DFT results

Within GGA-PBEsol, strontium nitride hydride (Sr2NH) (R3m) is found to have a conventional cell volume (hexagonal axes) of 231.3 Å³ and a number of formula units Z of 3. tricalcium tungstate (Ca3WO6) (R3) was studied in r²SCAN, where its unit cell volume (hexagonal axes, 30 atoms) equals 399.6 Å³. Within r²SCAN, Lu4C3 (I-43d) is found to have a volume of the conventional unit cell of 437.9 Å³ and a number of atoms in the cell of 28. half-Heusler MgCuSb (F-43m) was studied in HISS, where its volume of the unit cell (Z = 4) equals 237.3 Å³.